Calculated properties

LaRuSn<sub>3</sub> (No. 107) by r2SCAN => formation energy per atom -0.5 eV/atom